NiAs-type CrTe in P6₃/mmc, #194; PET-OMat-S (machine-learned potential); conventional cell volume: 93.16 Å³; number of formula units Z: 2
Bi12TiO20 in I23; r2SCAN+D4; conventional cell volume: 1050 Å³; number of atoms in the cell: 66; volume per atom: 15.91 Å³
Pb3CdSSe3 in P4mm; vdW-DF2; conventional cell volume: 244.7 Å³; number of formula units Z: 1
AuLaBaTeSe₂ in Cmcm, #63; r2SCAN+rVV10; conventional cell volume: 740.2 Å³; number of atoms in the cell: 24
Ti₂Tl₃F₁₁ in I4/mmm, #139; r2SCAN meta-GGA; conventional cell volume: 571.5 Å³; number of atoms in the cell: 32; volume per atom: 17.86 Å³
SrCeN2 in R-3m; r2SCAN meta-GGA; conventional cell volume (hexagonal axes, Z = 3): 205.8 Å³; volume per atom: 17.15 Å³
2H-CuScO₂; DFT (PBEsol); conventional cell volume: 100.2 Å³; number of atoms in the cell: 8
MoNbO₄ in P2/c, #13; r2SCAN meta-GGA; conventional cell volume: 139.4 Å³; number of atoms in the cell: 12; volume per atom: 11.62 Å³
YLaSiN₂O₂ in P3m1, #156; r2SCAN meta-GGA; conventional cell volume (7 atoms): 116.3 Å³; volume per atom: 16.62 Å³
CuC₄N₃ in P-1, #2; r2SCAN+D4; conventional cell volume: 219.7 Å³; number of atoms in the cell: 16
GaInIr₃S₂ in R-3m, #166; r2SCAN meta-GGA; conventional cell volume (hexagonal axes, 21 atoms): 362.2 Å³
Ga₃AgPd₅ in P6₃/mcm, #193; r2SCAN meta-GGA; conventional cell volume (18 atoms): 268.9 Å³; volume per atom: 14.94 Å³
Cu₂Rb₂Si₈O₁₉ in P2₁/m, #11; r2SCAN+U; conventional cell volume: 948.0 Å³; number of formula units Z: 2
Al₄PAs₂Sb in Pmm2, #25; DFT (PBEsol); conventional cell volume (8 atoms): 189.0 Å³
Pd₂Pt₃ in P-3m1, #164; DFT (PBEsol); conventional cell volume: 74.17 Å³; number of atoms in the cell: 5
Ni5CrO4(BO3)2 in Pmc21; r2SCAN+U; conventional cell volume (Z = 2): 330.8 Å³
K2Ag2ZrS4 in C222; SCAN+rVV10; conventional cell volume (18 atoms): 461.7 Å³; volume per atom: 25.65 Å³
Mn₂Ge₂STe₃ in R3m, #160; DFT (PBEsol) (remark: not the ground state); conventional cell volume (hexagonal axes, 24 atoms): 539.5 Å³; volume per atom: 22.48 Å³
AlIn₂AsP₂ in C2, #5; r2SCAN+rVV10; conventional cell volume (48 atoms): 1173 Å³
GaIn₆As₃Sb₄ in Cm, #8; r2SCAN meta-GGA; conventional cell volume (28 atoms): 875.3 Å³
IrSrRbH₆ in F-43m, #216; SevenNet-l3i5 (machine-learned potential); conventional cell volume: 497.9 Å³; number of atoms in the cell: 36
FeMn₂BaH₈ in P-3, #147; r2SCAN meta-GGA; conventional cell volume (12 atoms): 120.7 Å³; volume per atom: 10.06 Å³
NpHgTlBr₆ in P312, #149; r2SCAN+rVV10; conventional cell volume: 308.1 Å³; number of formula units Z: 1
TiTa3C4 in Pmmm; DFT (PBE); conventional cell volume: 87.70 Å³; number of formula units Z: 1
K₂Se in Pnma, #62; PET-OMat-S+D3(BJ) (machine-learned potential); conventional cell volume (Z = 4): 395.0 Å³; volume per atom: 32.91 Å³
shandite-type Pb₂Pd₃S₂; r2SCAN meta-GGA; conventional cell volume (hexagonal axes, Z = 3): 437.4 Å³
Zr₂VS₆ in P-31m, #162; r2SCAN+D3(BJ); conventional cell volume (Z = 1): 189.3 Å³
TaTi₂C in P6₃/mmc, #194; rev-vdW-DF2; conventional cell volume: 113.8 Å³; number of formula units Z: 2; volume per atom: 14.22 Å³
NbLaBa₂O₆ in Fm-3m, #225; PET-OMat-S (machine-learned potential); conventional cell volume (Z = 4): 676.8 Å³
Mg5CrNi2O8 in P4/mmm; r2SCAN+rVV10; conventional cell volume (16 atoms): 148.3 Å³
SnO₂ in Ama2, #40; r2SCAN meta-GGA; conventional cell volume (Z = 8): 545.1 Å³; volume per atom: 22.71 Å³
HgKAs in P6₃/mmc, #194; r2SCAN+rVV10; conventional cell volume (6 atoms): 173.8 Å³; volume per atom: 28.96 Å³